Mn₃Ni₁₂Ge (P4/mmm, No. 123) / DFT-r2SCAN / unit cell volume (Z = 1): 178.6 Å³
HfTiZn2 (Fm-3m) / vdW-DF3-opt1 / unit cell volume: 257.0 Å³ / number of formula units Z: 4 / volume per atom: 16.06 Å³
La5NiAu2 (Pbam) / r2SCAN+rVV10 / unit cell volume (16 atoms): 460.8 Å³
CaY₂O₂ (I4/mmm, No. 139) / DFT-PBEsol / unit cell volume: 254.4 Å³ / number of formula units Z: 2
EuPtIn (Pnma) / DFT-r2SCAN / unit cell volume (12 atoms): 280.2 Å³
Cs₂SF₂Br₄ (I4/mmm, No. 139) / DFT-PBEsol / unit cell volume (Z = 2): 557.0 Å³
Pb2MnUO6 (C2/m) / r2SCAN+U / unit cell volume (Z = 2): 293.6 Å³
Ir₂PdNiSi₃Ge (Pm, No. 6) / DFT (LDA) / unit cell volume (Z = 1): 110.6 Å³